First-principles data

Within DFT-r2SCAN, ZnInAlF6 [Imma] is found to have a unit cell volume (36 atoms) of 506.2 Å³ and a volume per atom of 14.06 Å³.
Ca3Zn3Ga2 [Cmcm, #63] was studied in DFT-r2SCAN, where its conventional cell volume (32 atoms) equals 706.6 Å³ and its volume per atom equals 22.08 Å³.
Within r2SCAN+U, RbCeBe2Cl8 [R-3] is found to have a unit-cell volume (hexagonal axes, 36 atoms) of 946.1 Å³.
Cr3Au [Pm-3n] was studied in SevenNet-0 (machine-learned potential), where its volume of the unit cell equals 108.5 Å³ and its number of atoms in the cell equals 8.
Within DFT-r2SCAN, NaCaSbCl6 [P312, #149] is found to have a cell volume (Z = 1) of 250.5 Å³.
Mg3ZnO4 [P4/mmm, #123] was studied in rigid-ion Morse (force field), where its unit cell volume equals 75.28 Å³ and its number of formula units Z equals 1.
Within PET-OMat-S+D3(BJ) (machine-learned potential), C6H10Cl4N4Pd [P-1, #2] is found to have a unit cell volume of 310.4 Å³ and a number of formula units Z of 1.
Within DFT-r2SCAN, Zr6RePb2 [P-62m, #189] is found to have a conventional cell volume of 203.9 Å³ and a number of formula units Z of 1.
Within revTPSS, AlBSb2 [Pmn21, #31] is found to have a unit cell volume of 185.4 Å³ and a number of formula units Z of 2.
Within DFT-PBE, CaCrC2 [P63/mmc, #194] is found to have a conventional cell volume of 95.28 Å³ and a number of atoms in the cell of 8.
Within DFT-r2SCAN, AuSbS [Pnma, #62] is found to have a volume of the conventional unit cell (Z = 4) of 316.2 Å³.
TlOs(SO4)2 [C2/m] was studied in DFT-r2SCAN, where its volume of the conventional unit cell equals 347.3 Å³ and its number of atoms in the cell equals 24.
Mg3Ir4Al [P4/mmm, #123] was studied in DFT-r2SCAN, where its cell volume V equals 115.0 Å³ and its number of atoms in the cell equals 8.
Within rigid-ion Morse (force field), NiO [P42/mmc, #131] is found to have a conventional cell volume of 47.24 Å³, a number of atoms in the cell of 4 and a volume per atom of 11.81 Å³.
V2AlN [P63/mmc, #194] was studied in DFT-r2SCAN, where its cell volume V (8 atoms) equals 93.36 Å³.
Within DFT-PBEsol, wurtzite BP is found to have a cell volume (4 atoms) of 46.18 Å³.